First-principles data

ordered ZnSe₀.₅S₀.₅ (space group P3m1, #156), Li dopant on a Zn site (Li_Zn), site 1a at 0 0 0, in the growth that favours it most | r2SCAN with HSE06 band edges | defect formation energy with EF halfway between the VBM and CBM -0.30 eV
NASICON-type NaHf₂(AsO₄)₃, Mg dopant on a Na site (Mg_Na), in the growth that favours it most | r2SCAN with HSE06 band edges | defect formation energy with EF halfway between the VBM and CBM 1.22 eV
Pb2B2O5 (space group P1), Si on B's site, site 1a at 0.2 0.35 0.01, in the growth that favours it most | r2SCAN with HSE06 band edges (remark: further charges may be stable) | defect formation energy with EF halfway between the VBM and CBM 0.07 eV
half-Heusler NbRuSb, As dopant on a Sb site (As_Sb), in the growth that favours it most | r2SCAN with HSE06 band edges | defect formation energy with EF halfway between the VBM and CBM 0.24 eV
Ba₂LaSbO₆ (space group R3̄, #148), F dopant on an O site (F_O), in the growth that favours it most | r2SCAN with HSE06 band edges | defect formation energy with EF halfway between the VBM and CBM 0.75 eV
KTbS₂ (space group R3̄m, #166), S vacancy (V_S), in the growth that favours it most | r2SCAN+rVV10 with HSE06 band edges (remark: further charges may be stable) | defect formation energy with EF halfway between the VBM and CBM -0.24 eV
Sr₂InNbO₆ (space group P2₁/c, #14), Dy dopant on a Sr site (Dy_Sr), in the growth that favours it most | r2SCAN with HSE06 band edges (remark: further charges may be stable) | defect formation energy with EF halfway between the VBM and CBM -0.17 eV
BaSb₂B₂O₇ (space group R32, #155), Sb-on-Ba antisite (Sb_Ba), in the growth that favours it most | r2SCAN with HSE06 band edges (remark: further charges may be stable) | defect formation energy with EF halfway between the VBM and CBM 2.04 eV
Sc2CF2 (space group P-3m1), Fe on Sc's site, in the growth that favours it most | r2SCAN+rVV10 with HSE06 band edges (remark: further charges may be stable) | defect formation energy with EF halfway between the VBM and CBM 2.43 eV
KAg₅S₃ (space group P6̄2c, #190), Cd dopant on an Ag site (Cd_Ag), site 6h at 0.36 0.36 0.25, in the growth that favours it most | r2SCAN with HSE06 band edges | defect formation energy with EF halfway between the VBM and CBM 0.44 eV
CuPN2 (space group I-42d), Li on Cu's site, in equilibrium with the phases into which the crystal would decompose | r2SCAN with HSE06 band edges | defect formation energy with EF halfway between the VBM and CBM 0.07 eV
BiInTeS₂ (space group P2₁/m, #11), Bi-on-In antisite (Bi_In), in the growth that favours it most | r2SCAN+rVV10 with HSE06 band edges (remark: further charges may be stable) | defect formation energy with EF halfway between the VBM and CBM 0.44 eV
PdSe₂O₅ (space group C2/c, #15), interstitial Cu (Cuᵢ), in equilibrium with the phases into which the crystal would decompose | r2SCAN+rVV10 with HSE06 band edges (remark: further charges may be stable) | defect formation energy with EF halfway between the VBM and CBM 2.01 eV
HgCd₂SeS₂ (space group Cmc2₁, #36), Li dopant on a Cd site (Li_Cd), in the growth that favours it most | r2SCAN+rVV10 with HSE06 band edges (remark: further charges may be stable) | defect formation energy with EF halfway between the VBM and CBM 0.38 eV
scandium carbodiimide (space group R3̄c, #167), Si dopant on a N site (Si_N), in equilibrium with the phases into which the crystal would decompose | r2SCAN with HSE06 band edges (remark: further charges may be stable) | defect formation energy with EF halfway between the VBM and CBM 7.07 eV
Mg3V2O8 (space group R-3m), Li on Mg's site, in the growth that favours it most | r2SCAN with HSE06 band edges (remark: further charges may be stable) | defect formation energy with EF halfway between the VBM and CBM 1.03 eV
4H-silicon carbide, P dopant on a C site (P_C), site 2a at 0 0 0.19, in the growth that favours it most | r2SCAN with HSE06 band edges (remark: further charges may be stable) | defect formation energy with EF halfway between the VBM and CBM 1.52 eV
Na₂PbI₄ (space group Cmmm, #65), Tl dopant on a Pb site (Tl_Pb), in the growth that favours it most | r2SCAN+rVV10 with HSE06 band edges | defect formation energy with EF halfway between the VBM and CBM 0.67 eV
MgZn₂Te₃ (space group Cc, #9), Mg-on-Zn antisite (Mg_Zn), site 4a at 0.0 0.25 0.5, in the growth that favours it most | r2SCAN+rVV10 with HSE06 band edges | defect formation energy with EF halfway between the VBM and CBM 0.05 eV
PrBO3 (space group Pnma), F on O's site, site 4c at 0.1 0.25 0.57, in the growth that favours it most | r2SCAN with HSE06 band edges | defect formation energy with EF halfway between the VBM and CBM 0.52 eV
Mg2GeS4 (space group Pnma), Al on Ge's site, in the growth that favours it most | r2SCAN with HSE06 band edges | defect formation energy with EF halfway between the VBM and CBM 0.07 eV
Mg₄Sb₂O₉ (space group P3̄c1, #165), Al dopant on a Mg site (Al_Mg), site 4d at 1/3 2/3 0.02, in the growth that favours it most | r2SCAN with HSE06 band edges (remark: further charges may be stable) | defect formation energy with EF halfway between the VBM and CBM -0.03 eV
GaAlO3 (space group Pna21), Cl on O's site, site 4a at 0.03 0.34 0.06, in the growth that favours it most | r2SCAN with HSE06 band edges (remark: further charges may be stable) | defect formation energy with EF halfway between the VBM and CBM 1.72 eV
Cu₂HfTe₃ (space group C2/m, #12), Cr dopant on a Hf site (Cr_Hf), in the growth that favours it most | r2SCAN with HSE06 band edges (remark: further charges may be stable) | defect formation energy with EF halfway between the VBM and CBM 0.36 eV
ordered W₀.₅Mo₀.₅S₂ (space group Cmm2, #35), F dopant on a S site (F_S), site 4e at 0 0.12 0.33, in the growth that favours it most | r2SCAN+rVV10 with HSE06 band edges | defect formation energy with EF halfway between the VBM and CBM 1.42 eV
silver nitrate (space group R3c, #161), Co dopant on an Ag site (Co_Ag), in equilibrium with the phases into which the crystal would decompose | r2SCAN with HSE06 band edges (remark: further charges may be stable) | defect formation energy with EF halfway between the VBM and CBM 2.47 eV
Cs₂RbGe₂Br₇ (space group C2/m, #12), Rb vacancy (V_Rb), in equilibrium with the phases into which the crystal would decompose | r2SCAN+rVV10 with HSE06 band edges | defect formation energy with EF halfway between the VBM and CBM 0.09 eV
barium carbonate (space group Pmmn, #59), K dopant on a Ba site (K_Ba), in the growth that favours it most | r2SCAN with HSE06 band edges (remark: further charges may be stable) | defect formation energy with EF halfway between the VBM and CBM -1.22 eV
Al₅As₃S₃ (space group Pmm2, #25), interstitial H (Hᵢ), in the growth that favours it most | r2SCAN with HSE06 band edges (remark: further charges may be stable) | defect formation energy with EF halfway between the VBM and CBM 1.12 eV
SrAlF5 (space group P21/c), Sm on Sr's site, site 4e at 0.18 0.22 0.36, in the growth that favours it most | r2SCAN with HSE06 band edges | defect formation energy with EF halfway between the VBM and CBM -1.31 eV
ordered Mg₀.₅Hg₀.₅S (space group P3m1, #156), Li dopant on a Hg site (Li_Hg), in the growth that favours it most | r2SCAN with HSE06 band edges | defect formation energy with EF halfway between the VBM and CBM 0.24 eV
C12H16CaK2N12O16 (space group C2/m), N vacancy, site 4g at 0 0.15 0, in equilibrium with the phases into which the crystal would decompose | r2SCAN+rVV10 with HSE06 band edges (remark: further charges may be stable) | defect formation energy with EF halfway between the VBM and CBM 1.95 eV